Simulation summary

Within Boltzmann equation in r2SCAN, Sc₃In₅O₁₂ (No. 148) (temperature: 300) is found to have a r²SCAN-calculated mean κ_ph at 300 K of 8.7 W/m·K, a minimum principal component of κ_ph(300 K) from the BTE at the r²SCAN level of 8.63 W/m·K, a lattice thermal conductivity anisotropy ratio κ_max/κ_min at 300 K (BTE, r2SCAN) of 1.02, a ⟨Γ/ω⟩ (phonon BTE, r2SCAN, 300 K) of 1.58 % and a Wigner coherence term as a fraction of the total lattice thermal conductivity at 300 K (r2SCAN, Boltzmann transport) of 7.61 %. CuPt-ordered GaAlAs2 (R3m) (temperature: 300) was studied in Boltzmann equation in r2SCAN, where its r²SCAN-calculated mean κ_ph at 300 K equals 42.9 W/m·K, its minimum principal component of κ_ph(300 K) from the BTE at the r²SCAN level equals 38.16 W/m·K, its lattice thermal conductivity anisotropy ratio κ_max/κ_min at 300 K (BTE, r2SCAN) equals 1.18, its ⟨Γ/ω⟩ (phonon BTE, r2SCAN, 300 K) equals 0.32 % and its Wigner coherence term as a fraction of the total lattice thermal conductivity at 300 K (r2SCAN, Boltzmann transport) equals 0.15 %. When Al0.5Ga0.5As (alloy, F-43m) is measured, the thermal conductivity is 11 W/(m K) (alloy). Within Boltzmann equation in r2SCAN, In₂ThO₄ (No. 123) (temperature: 300) is found to have a r²SCAN-calculated mean κ_ph at 300 K of 12.3 W/m·K, a minimum principal component of κ_ph(300 K) from the BTE at the r²SCAN level of 9.75 W/m·K, a lattice thermal conductivity anisotropy ratio κ_max/κ_min at 300 K (BTE, r2SCAN) of 1.39, a ⟨Γ/ω⟩ (phonon BTE, r2SCAN, 300 K) of 2.92 % and a Wigner coherence term as a fraction of the total lattice thermal conductivity at 300 K (r2SCAN, Boltzmann transport) of 2.12 %. pyrochlore gadolinium stannate (temperature: 300) was studied in Boltzmann equation in r2SCAN (remark: without scattering by spins), where its r²SCAN-calculated mean κ_ph at 300 K equals 4.4 W/m·K, its minimum principal component of κ_ph(300 K) from the BTE at the r²SCAN level equals 4.44 W/m·K and its lattice thermal conductivity anisotropy ratio κ_max/κ_min at 300 K (BTE, r2SCAN) equals 1.00.